Within DFT (r2SCAN), SrAg2GeSeS3 [P1] (remark: signs depend on the cell's orientation) is found to have a piezoelectric stress coefficient e21 of 0.05 C m⁻², a piezoelectric stress coefficient e22 of -0.10 C m⁻², a piezoelectric stress coefficient e23 of 0.20 C m⁻², a piezoelectric stress coefficient e24 of -0.06 C m⁻², a piezoelectric stress coefficient e25 of -0.03 C m⁻² and a piezoelectric stress coefficient e26 of 0.01 C m⁻².
Within DFT (r2SCAN), Mn2CoAu [P4/mmm] is found to have an interband contribution to ε_2 at 3 eV of 18 and an interband contribution to ε_2 at 5 eV of 5.2.
SbP3O4F4 [P1] was studied in rVV10, where its bulk modulus equals 18 GPa.
Within DFT (r2SCAN), MgPdIn5 [P4/mmm] is found to have a lightness in the CIE L*a*b* color space of 93, a CIELAB red-green coordinate a* of -1, a color parameter b* of 3 and a C* of 3.
CaCu2Al3 [Cmcm] was studied in DFT (r2SCAN), where its elastic constant C11 equals 95.0 GPa, its elastic constant C12 equals 61.2 GPa, its elastic constant C13 equals 37.8 GPa, its elastic constant C22 equals 139 GPa, its elastic constant C23 equals 57.2 GPa and its elastic constant C33 equals 188 GPa.
Within r2SCAN + SOC, n-type carriers in HgBeS2 [I-42d] is found to have a maximum S²σ/τ at 900 K for abs(S) ≥ 100 μV/K of 9.8 ×10¹⁰ W/(m K² s).
BaMnS2 [P4/nmm] was studied in DFT (r2SCAN), where its Curie–Weiss temperature equals -616 K.
CrGa2Sb2 [Ibam] was studied in DFT (r2SCAN), where its DOS at the Fermi level equals 0.096 per eV per atom.
RaFeO3 [R3m] was studied in hybrid DFT (HSE06), where its maximum magnitude of the atomic-sphere moment μ(Fe) equals 3.87 μB.
C16H20N4O4 [P-1] was studied in r2SCAN+rVV10, where its minimum hydrogen–oxygen bond distance d_min equals 0.98 Å, its minimum hydrogen–nitrogen bond distance d_min equals 1.04 Å, its minimum carbon–hydrogen bond distance d_min equals 1.08 Å, its minimum carbon–oxygen bond distance d_min equals 1.24 Å, its nearest-neighbour spacing d(C–C) equals 1.34 Å and its minimum carbon–nitrogen bond distance d_min equals 1.34 Å.
VSnS3Se [P3m1] was studied in SCAN+rVV10, where its heat of formation equals -0.68 eV/atom.
Within DFT (r2SCAN), Y2Au15In2 [R-3m] is found to have a real permittivity ε′ at 633 nm of -11 and an absorptive part ε_2 of the complex permittivity for 633 nm light of 12.
Within DFT (r2SCAN), Lu3Tl5 [Cmcm] is found to have an interband contribution to ε_2 at 3 eV of 13 and an interband contribution to ε_2 at 5 eV of 6.6.
A substitutional Pb impurity at the Si site (site 3 of 5) in ordered TiNbSi1.25Ge0.75 [Pm] (site fraction 1/10) was studied in hybrid DFT (HSE06), where its density of states N(E) averaged over approximately E_F ± 0.4 eV equals 0.386 states/eV per atom.
Within DFT (r2SCAN), Pb6S5Se [C2/m] (+1.6% uniaxial deformation along [100], cell otherwise fixed) is found to have a strain energy per atom of 1.968 meV/atom and an applied uniaxial stress (σ > 0 for tension) of 1.489 GPa.
The (010) surface of Sn4OF6 [P2_12_12_1] was studied in DFT (r2SCAN), where its surface ionization potential equals 5.77 eV.
Sr4AgIn3 [P4/mmm] was studied in DFT (r2SCAN), where its interband contribution to ε_2 at 0.5 eV equals 48, its interband contribution to ε_2 at 0.75 eV equals 29, its interband contribution to ε_2 at 1 eV equals 16, its interband contribution to ε_2 at 1.25 eV equals 20, its interband contribution to ε_2 at 1.5 eV equals 13 and its interband contribution to ε_2 at 2 eV equals 8.5.
Within DFT (r2SCAN), ZnGa2Se4 [I-42m] (in the ZnIn2Se4 lattice) is found to have a mean nearest-neighbor separation of 2.504 Å and a ⟨d_NN⟩ (Ga site, 4-fold coordination) of 2.502 Å.
Na2CaGdF8 [I-4m2] was studied in DFT (r2SCAN), where its m(Gd) equals 6.70 μB and its m(F) equals -0.11 μB.
Within DFT (r2SCAN), the (120) surface of Ga2GeO4 [Ama2] (outermost layer a half-occupied layer of O, subsurface O and Ga, from the bulk band edges) is found to have a surface ionization potential of 6.85 eV.
Within BEEF-vdW, Cu2CdSnS2Te2 [Fmm2] is found to have a density of states N(E) averaged over approximately E_F ± 0.4 eV of 0.190 states/eV per atom.
Within DFT (r2SCAN), Zr9Ni2P4 [P4/mbm] is found to have an elastic constant C11 of 262 GPa, an elastic constant C12 of 73.2 GPa, an elastic constant C13 of 107 GPa, an elastic constant C33 of 214 GPa, an elastic constant C44 of 99.2 GPa and an elastic constant C66 of 74.6 GPa.
Within DFT (PBEsol), ZrAuGa [C2/m] is found to have a lowest zone-center optical phonon frequency (negative if imaginary) of 55.99 1/cm, a dimensionless electron–phonon coupling λ_el-ph of 0.602 and an electronic mean free path at T = 300 K of 3.180 nm.
Pd2TaAl [P4/mmm] was studied in DFT (r2SCAN), where its interband contribution to ε_2 at 0.5 eV equals 53, its interband contribution to ε_2 at 0.75 eV equals 37, its interband contribution to ε_2 at 1 eV equals 22, its interband contribution to ε_2 at 1.25 eV equals 19, its interband contribution to ε_2 at 1.5 eV equals 16 and its interband contribution to ε_2 at 2 eV equals 12.
Within GAM, Hg3TeSe2 [Cmc2_1] is found to have an average volume per atom of 35.0 Å³ per atom.
Li2Cu5Si4O14 [P-1] was studied in DFT (r2SCAN), where its hull distance equals 42 meV/atom, its cohesive energy per atom equals 5.25 eV/atom and its ρ equals 4.10 g/cm^3.
Within hybrid DFT (HSE06), RbFeCl4 [Pnma] is found to have a computed minimum direct band gap of 3.69 eV.
Within DFT (r2SCAN), CsAc(CO3)2 [C2/c] is found to have a n(C 2p) per atom summed over filled states of 1.4, an occupied C 2p band center relative to the valence band maximum of -5.70 eV, a n(O 2p) per atom summed over filled states of 4.7 and an occupied O 2p band center relative to the valence band maximum of -2.82 eV.
CsRbSiSeS2 [C2/m] was studied in r2SCAN+rVV10, where its effective mass of holes at 3° to the ab-plane normal equals 2.9 m0, its hole effective mass along the b axis equals 3.0 m0 and its hole effective mass at 3° from the a axis equals 5.8 m0.
Within r2SCAN with HSE06 band edges, the O vacancy in KIO4 [I4_1/a] (remark: further charges may be stable) is found to have a (+1/0) defect level above the top of the valence band of 1.24 eV and a (+1/0) defect level below the bottom of the conduction band of 3.20 eV.
Sn3S4 [C2/m] was studied in AFQMC on cohesion (against r2SCAN+rVV10), where its change in cohesive energy on going from DFT to auxiliary-field QMC equals -0.04 eV/atom.
2H-WS2 was studied in GW (G0W0 from r2SCAN), where its computed electronic band gap equals 1.65 eV. Experiment gives WS2 (P63/mmc) a band gap of 1.4 eV (bulk, indirect).